## PtAgAu3 [C2/c]
DFT-r2SCAN results
field gradient Vzz (Ag): -1.94 ×10²¹ V/m²
field gradient's asymmetry (Ag): 0.46

## InAlAs (31.25% In)/InAlP (43.75% In) heterostructure on In0.3125Al0.6875As(001)
HSE06 + spin-orbit coupling results
electron barrier from the first layer into the second: -0.276 eV
hole barrier from the first layer into the second: 0.295 eV
calculated first layer's gap: 1.88 eV
calculated second layer's gap: 1.90 eV

## Zr2CuAs4 [P-4m2], -1.5% biaxial strain in the (001) plane
DFT-PBEsol results
lowest optical phonon at the zone centre (negative if imaginary): 80.22 cm⁻¹

## Ca2Sn (001) [Pnma] with a Ca (100) [Fm-3m] overlayer
r2SCAN+rVV10 results
shortest distance across: 3.16 Å
interface dipole: 0.0757 eV